DFT results

HgRb2S2 (C2/m, No. 12) was studied in r2SCAN+rVV10, where its energy of formation equals -0.98 eV/atom.

wurtzite CdS (P63mc) was studied in vdW-DF-cx, where its hole mass (harmonic mean over directions) equals 0.321 m_e. In the lab, it shows a hole mass of 0.8 m_e (density-of-states).

Within r2SCAN+rVV10, SnRb2Te5 (I4/mcm, No. 140) is found to have a bulk modulus of 20 GPa.

Within GLLB-SC, a two-dimensional structure of InSe (indium monoselenide) (R3m, No. 160) (thickness of 3 layers) is found to have a calculated smallest direct gap of 1.589 eV. When bulk InSe (rhombohedral, R3m) is measured, the smallest direct gap is 1.35 eV.

LiMnSb (P4222) was studied in r2SCAN+rVV10, where its energy of formation equals -0.44 eV/atom.

AlBNAs (R3m) (+0.8% biaxial strain in the (10-10) plane) was studied in PET-OMAD-S (machine-learned potential), where its volume equals 12.5 Å³/atom.

Within DFT (r2SCAN), LuKP2S6 (P-1, No. 2) is found to have a net moment of 0.00 μB/atom.

Li2MgSn2 (I4/mmm) (wavelength: 300, thickness: 10) was studied in PBE, from the optical spectrum, where its plasma energy of the free electrons equals 6.80 eV.